Computed values

According to r2SCAN+D3(BJ), MgAl$_2$O$_4$ spinel has a unit cell volume of 523.4 Å³ and a number of formula units Z of 8.
According to DFT (r2SCAN), CaSc$_3$AsSe$_3$ (space group Pm-3m, no. 221) has a unit cell volume (Z = 1) of 172.2 Å³.
According to DFT (r2SCAN), V5O9 (space group C2/m) has a unit cell volume of 308.6 Å³, a number of atoms in the cell of 28 and a volume per atom of 11.02 Å³.
At the DFT (r2SCAN) level, RuMo$_4$Ni (space group P3m1, no. 156) shows a unit cell volume (Z = 1) of 88.08 Å³.